Calculated properties

We ran HSE06 with spin–orbit coupling on electrons in cubic Na3Sb (Fm-3m) and found that its Seebeck coefficient S at T = 900 K and doping concentration 1e+18 cm⁻³ is -531 uV/K, its Seebeck coefficient S at T = 900 K and doping concentration 1e+19 cm⁻³ is -349 uV/K and its Seebeck coefficient S at T = 900 K and doping concentration 1e+20 cm⁻³ is -181 uV/K. We ran HSE06 with spin–orbit coupling on holes in Y2Ag2Te3Se (Cm) and found that its Seebeck coefficient S at T = 900 K and doping concentration 1e+18 cm⁻³ is 530 uV/K, its Seebeck coefficient S at T = 900 K and doping concentration 1e+19 cm⁻³ is 337 uV/K, its Seebeck coefficient S at T = 900 K and doping concentration 1e+20 cm⁻³ is 170 uV/K and its Seebeck coefficient S at T = 900 K and doping concentration 1e+21 cm⁻³ is 95 uV/K. We ran HSE06 with spin–orbit coupling on conduction-band electrons in AgLaBaS$_{3}$ (Cmcm, #63) and found that its Seebeck coefficient S at T = 900 K and doping concentration 1e+18 cm⁻³ is -603 uV/K, its Seebeck coefficient S at T = 900 K and doping concentration 1e+19 cm⁻³ is -406 uV/K, its Seebeck coefficient S at T = 900 K and doping concentration 1e+20 cm⁻³ is -215 uV/K and its Seebeck coefficient S at T = 900 K and doping concentration 1e+21 cm⁻³ is -70 uV/K. We ran r2SCAN with spin–orbit coupling on free holes in beta-ZnPrPO and found that its Seebeck coefficient S at T = 900 K and doping concentration 1e+18 cm⁻³ is 640 uV/K, its Seebeck coefficient S at T = 900 K and doping concentration 1e+19 cm⁻³ is 443 uV/K, its Seebeck coefficient S at T = 900 K and doping concentration 1e+20 cm⁻³ is 247 uV/K and its Seebeck coefficient S at T = 900 K and doping concentration 1e+21 cm⁻³ is 65 uV/K. We ran HSE06 with spin–orbit coupling on electrons in β-Ga2Se3 (Cc) and found that its Seebeck coefficient S at T = 900 K and doping concentration 1e+18 cm⁻³ is -462 uV/K, its Seebeck coefficient S at T = 900 K and doping concentration 1e+19 cm⁻³ is -276 uV/K and its Seebeck coefficient S at T = 900 K and doping concentration 1e+20 cm⁻³ is -158 uV/K. When free holes in ytterbium hexaboride (Pm$\bar{3}$m, #221) is calculated with r2SCAN with spin–orbit coupling (remark: The undoped crystal's own electrons and holes change the coefficient by 10 μV/K or more up to 10²¹ per cm³ at 300 K, up to 10²¹ at 600 K and up to 10²¹ at 900 K, and the second set's often at heavier doping and lower temperature too. Those values, of which some even have their sign reversed, hang on the gap, and on giving electrons and holes the same relaxation time. r2SCAN usually makes a gap too narrow; The holes are so heavy that they may hop rather than move in bands, which the calculation assumes), the Seebeck coefficient S at T = 900 K and doping concentration 1e+18 cm⁻³ is -91 uV/K, the Seebeck coefficient S at T = 900 K and doping concentration 1e+19 cm⁻³ is -91 uV/K, the Seebeck coefficient S at T = 900 K and doping concentration 1e+20 cm⁻³ is -92 uV/K and the Seebeck coefficient S at T = 900 K and doping concentration 1e+21 cm⁻³ is -98 uV/K. We ran HSE06 with spin–orbit coupling on electrons in Ba2Ge (Pnma) and found that its Seebeck coefficient S at T = 900 K and doping concentration 1e+18 cm⁻³ is -71 uV/K, its Seebeck coefficient S at T = 900 K and doping concentration 1e+19 cm⁻³ is -193 uV/K, its Seebeck coefficient S at T = 900 K and doping concentration 1e+20 cm⁻³ is -164 uV/K and its Seebeck coefficient S at T = 900 K and doping concentration 1e+21 cm⁻³ is -80 uV/K. We ran HSE06 with spin–orbit coupling on conduction-band electrons in PdLi$_{2}$O$_{2}$ (Immm, #71) and found that its Seebeck coefficient S at T = 900 K and doping concentration 1e+18 cm⁻³ is -737 uV/K, its Seebeck coefficient S at T = 900 K and doping concentration 1e+19 cm⁻³ is -539 uV/K, its Seebeck coefficient S at T = 900 K and doping concentration 1e+20 cm⁻³ is -343 uV/K and its Seebeck coefficient S at T = 900 K and doping concentration 1e+21 cm⁻³ is -163 uV/K. When conduction-band electrons in Ca$_{4}$SrSe$_{5}$ (C2/m, #12) is calculated with HSE06 with spin–orbit coupling, the Seebeck coefficient S at T = 900 K and doping concentration 1e+18 cm⁻³ is -630 uV/K, the Seebeck coefficient S at T = 900 K and doping concentration 1e+19 cm⁻³ is -432 uV/K, the Seebeck coefficient S at T = 900 K and doping concentration 1e+20 cm⁻³ is -239 uV/K and the Seebeck coefficient S at T = 900 K and doping concentration 1e+21 cm⁻³ is -77 uV/K. We ran r2SCAN with spin–orbit coupling on conduction-band electrons in diniobium pentoxide (C2, #5) and found that its Seebeck coefficient S at T = 900 K and doping concentration 1e+18 cm⁻³ is -749 uV/K, its Seebeck coefficient S at T = 900 K and doping concentration 1e+19 cm⁻³ is -551 uV/K, its Seebeck coefficient S at T = 900 K and doping concentration 1e+20 cm⁻³ is -355 uV/K and its Seebeck coefficient S at T = 900 K and doping concentration 1e+21 cm⁻³ is -176 uV/K. When free holes in zinc tin diphosphide (P$\bar{4}$m2, #115) is calculated with HSE06 with spin–orbit coupling, the Seebeck coefficient S at T = 900 K and doping concentration 1e+18 cm⁻³ is 668 uV/K, the Seebeck coefficient S at T = 900 K and doping concentration 1e+19 cm⁻³ is 471 uV/K, the Seebeck coefficient S at T = 900 K and doping concentration 1e+20 cm⁻³ is 279 uV/K and the Seebeck coefficient S at T = 900 K and doping concentration 1e+21 cm⁻³ is 115 uV/K. When electrons in KMgP (P4/nmm) is calculated with HSE06 with spin–orbit coupling, the Seebeck coefficient S at T = 900 K and doping concentration 1e+18 cm⁻³ is -458 uV/K, the Seebeck coefficient S at T = 900 K and doping concentration 1e+19 cm⁻³ is -267 uV/K and the Seebeck coefficient S at T = 900 K and doping concentration 1e+20 cm⁻³ is -127 uV/K.